* Cs2CrCl4 (I4/mmm): GGA-PBEsol unit cell volume 417.3 Å³, number of atoms in the cell 14
* trigonal Al<sub>3</sub>KSi<sub>2</sub>F<sub>18</sub> (P-3m1): r²SCAN cell volume V 373.9 Å³, number of formula units Z 1, volume per atom 15.58 Å³
* orthorhombic La<sub>2</sub>Ge<sub>3</sub>Te<sub>5</sub>Se<sub>5</sub> (Pmn2<sub>1</sub>): vdW-DF3-opt2 cell volume V (Z = 2) 829.5 Å³
* monoclinic Ga<sub>2</sub>CdHf (C2/m): PET-OMat-S (machine-learned potential) volume of the conventional unit cell (Z = 2) 147.9 Å³